When Y4Ti4Sn3Ge (space group I4mm, tetragonal) is calculated with DFT-LDA, the magnetic moment is 0.00 μB/formula unit.